DFT-r2SCAN predicts that NaNdSiS4 (space group P21/m) has a mh* (∥ b) of 0.45 mₑ, an effective mass of holes at 2° to the ab-plane normal of 2.8 mₑ and an effective mass of holes at 2° to the a-axis of 3.4 mₑ.
DFT-r2SCAN gives Pt₄PdSb₂ (space group No. 123) a 11 component of the elastic stiffness tensor in Voigt notation of 235 GPa, a 12 component of the elastic stiffness tensor in Voigt notation of 173 GPa, a 13 component of the elastic stiffness tensor in Voigt notation of 145 GPa, a 33 component of the elastic stiffness tensor in Voigt notation of 230 GPa, a 44 component of the elastic stiffness tensor in Voigt notation of 32.7 GPa and a 66 component of the elastic stiffness tensor in Voigt notation of 108 GPa.
r2SCAN+U gives Np₃BaCs₄O₁₂ (space group No. 229) a 5p-projected electron count per Cs site in the occupied bands of 5.9, a normalized first moment of the occupied Cs 5p projected density of states about the VBM of -6.52 eV, a 5p-projected electron count per Ba site in the occupied bands of 5.9, a normalized first moment of the occupied Ba 5p projected density of states about the VBM of -10.97 eV, a 6d-projected electron count per Np site in the occupied bands of 1.7 and a normalized first moment of the occupied Np 6d projected density of states about the VBM of -3.06 eV.
WC gives In₅AuSc (space group No. 123) (remark: doubtful: it includes the strain energy of another functional's geometry) a formation enthalpy of -0.22 eV/atom.
r2SCAN+rVV10 gives the cubic HoTe (100)/cubic CdSe (100) interface (remark: this method failed a lab check: work of separation) a work per unit area to separate the interface into two free surfaces of 0.916 J/m².
DFT-HSE06 predicts that V₂Tl₃KCl₉ (space group No. 12) has a calculated energy gap of 0.34 eV.
DFT-r2SCAN predicts that ZrCu2Zn10 (space group Fmmm) has an ωp of 5.06 eV, a √⟨v_F²⟩ of 7.59 ×10⁵ m/s, a ρ0λ product of 15.6 ×10⁻¹⁶ Ω m², a minimum unscreened plasma frequency of 4.48 eV, a maximum Drude plasma frequency of 5.98 eV and a product of bulk resistivity and mean free path (ρ0λ) along the optimal axis of 11.8 ×10⁻¹⁶ Ω m².
vdW-DF-cx predicts that In₂Fe (space group No. 69) (remark: not the ground state; doubtful: it includes the strain energy of another functional's geometry) has a formation enthalpy of 0.09 eV/atom.
r2SCAN+rVV10 predicts that Fddd Ag2SO4(001) on P63mc InN(10-10) has a work per unit area to separate the interface into two free surfaces of 1.40 J/m², a shortest interfacial contact distance of 2.13 Å and a dipole potential step across the interface of 0.91 eV.
r2SCAN+rVV10 predicts that the tetragonal MnF₂ (100)/hexagonal BN (0001) interface has a work per unit area to separate the interface into two free surfaces of 0.24 J/m², a shortest interfacial contact distance of 2.77 Å and a dipole potential step across the interface of 0.18 eV.
DFT-PBEsol predicts that Cu₃FeC₆N₆ (space group No. 162) (-1% biaxial strain parallel to (112̄0)) has a DOS within ~0.4 eV of EF of 0.490 states/eV per atom, a spin polarization P close to the Fermi level of -33.79 % and a maximum atom-resolved spin moment of 0.510 Bohr magnetons.
r2SCAN+U gives Fe₄Mn₉O₂₄ (space group No. 8) an effective DOS Nv (T = 300 K) of 8.1e+19 cm⁻³, a separation of the two highest valence bands in the VBM spin channel of 0.07 eV and an energy distance to the opposite-spin VBM of 0.52 eV.
DFT-r2SCAN gives Ti₃La₂O₉ (space group No. 12) a formation enthalpy of -3.54 eV/atom.
DFT-r2SCAN gives ZrIn3 (space group I4/mmm) a lowest zone-center optical phonon frequency (negative if imaginary) of 77.44 cm⁻¹.
SCAN predicts that MgHfIrIn (space group F-43m) has a DOS within ~0.2 eV of EF of 0.383 states/eV per atom and a Fermi velocity averaged over the Fermi surface of 4.038 10⁵ m/s.
DFT-r2SCAN gives GaPtCe₂ (space group No. 38) a 4s-projected electron count per Ga site in the occupied bands of 1.2, a centre of gravity of the occupied Ga 4s states with respect to the Fermi energy of -6.13 eV, a 4p-projected electron count per Ga site in the occupied bands of 2.1 and a centre of gravity of the occupied Ga 4p states with respect to the Fermi energy of -1.68 eV.